Computed values

Task: estimate the HSE06 with spin-orbit coupling where it matters, averaged at 300 K, over all directions result for wurtzite-stannite Cu2HgSiS4.
Answer: ⟨mh*⟩ (HSE06) 1.05 m_0

Q: What does HSE06 with spin-orbit coupling where it matters, averaged at 300 K, over all directions give for Ag2HgSnSe2S2 [No. 7] (carriers: holes)?
A: The ⟨mh*⟩ (HSE06) is 1.05 m_0.